Computed values

r2SCAN meta-GGA predicts that Y3Cu3Ga8 (space group C2/m) has a resistivity times mean free path along worst axis of 29.4 ×10⁻¹⁶ Ω m².
r2SCAN meta-GGA gives CaY2Ru (space group P4/mmm) a volume of 28.6 Å³ per atom.
r2SCAN meta-GGA predicts that NbCoPd4 (space group Amm2) has an energy of formation of -0.24 eV per atom.
r2SCAN+U predicts that Ti3O5 (space group C2) has a net moment of 0.00 μB per atom.
r2SCAN meta-GGA gives SrHfS3 (space group Pmc2_1) a field gradient Vzz (Sr) of 6.73 ×10²¹ V/m², a field gradient's asymmetry (Sr) of 0.76, a quadrupole coupling size (Sr) of 49.7 MHz, a highest NQR line (Sr) of 7.87 MHz, a field gradient Vzz (Hf) of 7.88 ×10²¹ V/m² and a field gradient's asymmetry (Hf) of 0.01.
r2SCAN meta-GGA gives Rh2PdIn3 (space group P-3m1) a width of hyperbolic range of 0.00 eV and a mean interband ε2 from 800 to 2500 nm of 21.
r2SCAN+rVV10 predicts that C2/c Pd5B2(100) on C2/c Nb2O5(100) has a shortest distance across of 1.40 Å and an interface dipole of -0.12 eV.
r2SCAN meta-GGA gives MgBeS2 (space group Cm) an elastic constant (C44) of 35.4 GPa, an elastic constant (C55) of 40.9 GPa, an elastic constant (C66) of 25.4 GPa, an elastic constant (C15) of 2.4 GPa, an elastic constant (C25) of 9.3 GPa and an elastic constant (C35) of -13.1 GPa.
r2SCAN meta-GGA predicts that CsRbGa2As2O7 (space group Imm2) has a field gradient Vzz (Cs) of 10.5 ×10²¹ V/m², a field gradient's asymmetry (Cs) of 0.16, a quadrupole coupling size (Cs) of 0.869 MHz, a highest NQR line (Cs) of 0.186 MHz, a field gradient Vzz (Rb) of 6.77 ×10²¹ V/m² and a field gradient's asymmetry (Rb) of 0.33.
DFT-LDA gives VWB4 (space group Pmma) (2:2 superlattice) (remark: doubtful: it includes the strain energy of another functional's geometry) an energy of formation of -0.45 eV per atom.
r2SCAN meta-GGA gives CaGdO2 (space group R-3m) a quadrupole coupling size (Gd) of 106 MHz, a highest NQR line (Gd) of 53.8 MHz, a field gradient Vzz (O) of 0.09 ×10²¹ V/m², a field gradient's asymmetry (O) of 0.36, a quadrupole coupling size (O) of 0.057 MHz and a highest NQR line (O) of 0.017 MHz.
r2SCAN+rVV10 predicts that SrPt2Bi4 (space group P42/mnm) has an absorption of a small sphere in water (400 to 700 nm) of 15 μm²/μm³ and an absorption of a small sphere in water (700 to 1350 nm) of 4.4 μm²/μm³.